Gd$_{4}$GeO$_{8}$ (Pnma), at a temperature of 300 K / DFT (r2SCAN) / cutoff frequency for 50% of the phonon heat transport 61 cm-1 / cutoff frequency for 90% of the phonon heat transport 168 cm-1
FeThAsN (P4/nmm), at a temperature of 600 K / DFT (r2SCAN) / cutoff frequency for 50% of the phonon heat transport 64 cm-1 / cutoff frequency for 90% of the phonon heat transport 414 cm-1
Ho$_{2}$Na$_{2}$B$_{2}$TeO$_{10}$ (P2$_{1}$/c), at a temperature of 600 K / DFT (r2SCAN) / cutoff frequency for 50% of the phonon heat transport 56 cm-1 / cutoff frequency for 90% of the phonon heat transport 297 cm-1
BeSrF$_{4}$ (P2$_{1}$/c), at a temperature of 300 K / DFT (r2SCAN) / cutoff frequency for 50% of the phonon heat transport 52 cm-1 / cutoff frequency for 90% of the phonon heat transport 236 cm-1
Ru$_{2}$MgO$_{6}$ (P-31m), at a temperature of 600 K / DFT (r2SCAN) / cutoff frequency for 50% of the phonon heat transport 85 cm-1 / cutoff frequency for 90% of the phonon heat transport 268 cm-1
ordered Ba$_{0.8}$Sr$_{0.2}$F$_{2}$ (I4/m), at a temperature of 300 K / DFT (r2SCAN) / cutoff frequency for 50% of the phonon heat transport 43 cm-1 / cutoff frequency for 90% of the phonon heat transport 109 cm-1
ordered ZnGe$_{0.5}$Si$_{0.5}$N$_{2}$ (I-42m), at a temperature of 300 K / DFT (r2SCAN) / cutoff frequency for 50% of the phonon heat transport 81 cm-1 / cutoff frequency for 90% of the phonon heat transport 160 cm-1
AgYO$_{2}$ (P6$_{3}$/mmc), at a temperature of 600 K / DFT (r2SCAN) / cutoff frequency for 50% of the phonon heat transport 72 cm-1 / cutoff frequency for 90% of the phonon heat transport 199 cm-1
La$_{2}$GeO$_{7}$C (P-1), at a temperature of 600 K / DFT (r2SCAN) / cutoff frequency for 50% of the phonon heat transport 51 cm-1 / cutoff frequency for 90% of the phonon heat transport 271 cm-1
NbBr$_{4}$ (C2/m), at a temperature of 300 K / r2SCAN+rVV10 / cutoff frequency for 50% of the phonon heat transport 37 cm-1 / cutoff frequency for 90% of the phonon heat transport 141 cm-1
Fe$_{2}$Mg$_{3}$O$_{7}$ (Cmc2$_{1}$), at a temperature of 300 K / r2SCAN+U / cutoff frequency for 50% of the phonon heat transport 73 cm-1 / cutoff frequency for 90% of the phonon heat transport 281 cm-1
hexagonal GaTe, at a temperature of 600 K / r2SCAN+rVV10 / cutoff frequency for 50% of the phonon heat transport 42 cm-1 / cutoff frequency for 90% of the phonon heat transport 73 cm-1
ThSe$_{2}$ (Pnma), at a temperature of 300 K / r2SCAN+rVV10 / cutoff frequency for 50% of the phonon heat transport 39 cm-1 / cutoff frequency for 90% of the phonon heat transport 128 cm-1
Sm$_{3}$RbF$_{10}$ (Fm-3m), at a temperature of 300 K / DFT (r2SCAN) / cutoff frequency for 50% of the phonon heat transport 45 cm-1 / cutoff frequency for 90% of the phonon heat transport 118 cm-1
Y2S3 (Pnma), at 600 K / DFT (r2SCAN) / cutoff frequency for 50% of the phonon heat transport 65 cm-1 / cutoff frequency for 90% of the phonon heat transport 156 cm-1
YCe$_{2}$Rb$_{3}$Te$_{6}$ (C2/m), at a temperature of 600 K / r2SCAN+rVV10 / cutoff frequency for 50% of the phonon heat transport 42 cm-1 / cutoff frequency for 90% of the phonon heat transport 80 cm-1
HfNI (R-3m), at 600 K / r2SCAN+rVV10 / cutoff frequency for 50% of the phonon heat transport 62 cm-1 / cutoff frequency for 90% of the phonon heat transport 125 cm-1
pyrochlore Cd$_{2}$Sb$_{2}$O$_{7}$, at a temperature of 600 K / DFT (r2SCAN) / cutoff frequency for 50% of the phonon heat transport 54 cm-1 / cutoff frequency for 90% of the phonon heat transport 305 cm-1
UPbO$_{4}$ (Pbcm), at a temperature of 300 K / DFT (r2SCAN) / cutoff frequency for 50% of the phonon heat transport 87 cm-1 / cutoff frequency for 90% of the phonon heat transport 394 cm-1
CaSn2O5 (P-1), at 300 K / DFT (r2SCAN) / cutoff frequency for 50% of the phonon heat transport 58 cm-1 / cutoff frequency for 90% of the phonon heat transport 246 cm-1
SrGa4S7 (Pmn21), at 600 K / DFT (r2SCAN) / cutoff frequency for 50% of the phonon heat transport 30 cm-1 / cutoff frequency for 90% of the phonon heat transport 140 cm-1
PrBa$_{2}$SbO$_{6}$ (R-3), at a temperature of 300 K / DFT (r2SCAN) / cutoff frequency for 50% of the phonon heat transport 131 cm-1 / cutoff frequency for 90% of the phonon heat transport 407 cm-1
CdNaPO$_{4}$ (Pnma), at a temperature of 300 K / DFT (r2SCAN) / cutoff frequency for 50% of the phonon heat transport 51 cm-1 / cutoff frequency for 90% of the phonon heat transport 147 cm-1
CaGeSeO$_{6}$ (P-31c), at a temperature of 600 K / DFT (r2SCAN) / cutoff frequency for 50% of the phonon heat transport 97 cm-1 / cutoff frequency for 90% of the phonon heat transport 237 cm-1